orthorhombic CaAgGa₃ (Cmcm); r2SCAN; electrons per atom (filled shells, Ag 4d) 9.7; band centre from the Fermi level (filled shells, Ag 4d) -5.55 eV; electrons per atom (filled shells, Ga 4s) 1.2; band centre from the Fermi level (filled shells, Ga 4s) -6.32 eV; electrons per atom (filled shells, Ga 4p) 2.4; band centre from the Fermi level (filled shells, Ga 4p) -3.23 eV
tetragonal Ca₂IrSn₈ (P4/mmm); r2SCAN; electrons per atom (filled shells, Ir 5d) 8.2; band centre from the Fermi level (filled shells, Ir 5d) -3.12 eV; electrons per atom (filled shells, Sn 5s) 1.6; band centre from the Fermi level (filled shells, Sn 5s) -7.10 eV; electrons per atom (filled shells, Sn 5p) 2.7; band centre from the Fermi level (filled shells, Sn 5p) -3.25 eV